Calculated properties

Formula  Symmetry  Theory  Result
tetragonal Sc₄Cd₃Al  P4/mmm, tetragonal  DFT-r2SCAN  ρ × λ (worst axis) 27.5 ×10⁻¹⁶ Ω m²
Mg2Ag2Zn  C2/m  DFT-r2SCAN  ρ × λ (worst axis) 12.7 ×10⁻¹⁶ Ω m²
rhombohedral Hf₄Co₃Ni  R3̄m, rhombohedral  DFT-r2SCAN  ρ × λ (worst axis) 15.0 ×10⁻¹⁶ Ω m²; current spin polarisation P 43 %
tetragonal LaMgFeAl₂  P4/mmm, tetragonal  DFT-r2SCAN  ρ × λ (worst axis) 34.1 ×10⁻¹⁶ Ω m²
trigonal Hf₂Rh₃Sn  P3̄m1, trigonal  DFT-r2SCAN  ρ × λ (worst axis) 15.0 ×10⁻¹⁶ Ω m²
Sc3Te2Se2  C2/m  r²SCAN+rVV10  ρ × λ (worst axis) 33.3 ×10⁻¹⁶ Ω m²
La4GeP2S  P2/m  r²SCAN+rVV10  ρ × λ (worst axis) 116 ×10⁻¹⁶ Ω m²
FeB-type EuCu  -  DFT-r2SCAN  ρ × λ (worst axis) 28.0 ×10⁻¹⁶ Ω m²; current spin polarisation P -27 %
trigonal Ca₃Ni₂Rh₂As₄  P3̄m1, trigonal  DFT-r2SCAN  ρ × λ (worst axis) 90.6 ×10⁻¹⁶ Ω m²
tetragonal Ti₃Mn₂In  P4/mmm, tetragonal  DFT-r2SCAN  ρ × λ (worst axis) 117 ×10⁻¹⁶ Ω m²
orthorhombic CaCu₅Al₇  Imm2, orthorhombic  DFT-r2SCAN  ρ × λ (worst axis) 17.6 ×10⁻¹⁶ Ω m²
tetragonal Ba₂Pt₄ZnSn₃  P4̄m2, tetragonal  DFT-r2SCAN  ρ × λ (worst axis) 32.8 ×10⁻¹⁶ Ω m²
rhombohedral Mg₃MnTa₃N₈  R3̄m, rhombohedral  DFT-r2SCAN  ρ × λ (worst axis) 73.2 ×10⁻¹⁶ Ω m²
tetragonal TaNbIr₂  P4/mmm, tetragonal  DFT-r2SCAN  ρ × λ (worst axis) 8.76 ×10⁻¹⁶ Ω m²
orthorhombic Pd₁₄AgTe  Amm2, orthorhombic  DFT-r2SCAN  ρ × λ (worst axis) 18.7 ×10⁻¹⁶ Ω m²; current spin polarisation P -9 %
orthorhombic La₂Ir₅Zn₅  Pmmm, orthorhombic  DFT-r2SCAN  ρ × λ (worst axis) 24.9 ×10⁻¹⁶ Ω m²